{"formula": "orthorhombic perovskite NaMgH₃", "case": "mobile holes (h⁺)", "xc": "HSE06+SOC", "S (600 K, doping 1e+18 cm⁻³) [μV K⁻¹]": 640, "S (600 K, doping 1e+19 cm⁻³) [μV K⁻¹]": 443, "S (600 K, doping 1e+20 cm⁻³) [μV K⁻¹]": 257, "S (600 K, doping 1e+21 cm⁻³) [μV K⁻¹]": 134}
{"formula": "monoclinic Ba₂SiS₄", "sg": "P2₁/m", "case": "electron carriers", "xc": "r²SCAN+SOC", "S (600 K, doping 1e+18 cm⁻³) [μV K⁻¹]": -664, "S (600 K, doping 1e+19 cm⁻³) [μV K⁻¹]": -466, "S (600 K, doping 1e+20 cm⁻³) [μV K⁻¹]": -273, "S (600 K, doping 1e+21 cm⁻³) [μV K⁻¹]": -103}
{"formula": "orthorhombic LiBaGe₂", "sg": "Pnma", "case": "electron carriers", "xc": "HSE06+SOC", "S (600 K, doping 1e+18 cm⁻³) [μV K⁻¹]": 1, "S (600 K, doping 1e+19 cm⁻³) [μV K⁻¹]": 1, "S (600 K, doping 1e+20 cm⁻³) [μV K⁻¹]": 2, "S (600 K, doping 1e+21 cm⁻³) [μV K⁻¹]": 6}
{"formula": "rhombohedral NaErS₂", "sg": "R3̄m", "case": "mobile holes (h⁺)", "xc": "HSE06", "S (600 K, doping 1e+18 cm⁻³) [μV K⁻¹]": 693, "S (600 K, doping 1e+19 cm⁻³) [μV K⁻¹]": 495, "S (600 K, doping 1e+20 cm⁻³) [μV K⁻¹]": 303, "S (600 K, doping 1e+21 cm⁻³) [μV K⁻¹]": 138}
{"formula": "orthorhombic SrAlH₅", "sg": "Pbcm", "case": "electron carriers", "xc": "HSE06+SOC", "S (600 K, doping 1e+18 cm⁻³) [μV K⁻¹]": -548, "S (600 K, doping 1e+19 cm⁻³) [μV K⁻¹]": -351, "S (600 K, doping 1e+20 cm⁻³) [μV K⁻¹]": -167, "S (600 K, doping 1e+21 cm⁻³) [μV K⁻¹]": -52}
{"formula": "tetragonal Zn₂SnO₄", "sg": "P4₁22", "case": "mobile holes (h⁺)", "xc": "r²SCAN+SOC", "S (600 K, doping 1e+18 cm⁻³) [μV K⁻¹]": 850, "S (600 K, doping 1e+19 cm⁻³) [μV K⁻¹]": 652, "S (600 K, doping 1e+20 cm⁻³) [μV K⁻¹]": 454, "S (600 K, doping 1e+21 cm⁻³) [μV K⁻¹]": 256}
{"formula": "orthorhombic K₂Se₃", "sg": "Cmc2₁", "case": "mobile holes (h⁺)", "xc": "HSE06+SOC", "S (600 K, doping 1e+18 cm⁻³) [μV K⁻¹]": 722, "S (600 K, doping 1e+19 cm⁻³) [μV K⁻¹]": 523, "S (600 K, doping 1e+20 cm⁻³) [μV K⁻¹]": 326, "S (600 K, doping 1e+21 cm⁻³) [μV K⁻¹]": 136}
{"formula": "hexagonal La₃AgSiS₇", "sg": "P6₃", "case": "mobile holes (h⁺)", "xc": "r²SCAN+SOC", "S (600 K, doping 1e+18 cm⁻³) [μV K⁻¹]": 713, "S (600 K, doping 1e+19 cm⁻³) [μV K⁻¹]": 515, "S (600 K, doping 1e+20 cm⁻³) [μV K⁻¹]": 318, "S (600 K, doping 1e+21 cm⁻³) [μV K⁻¹]": 130}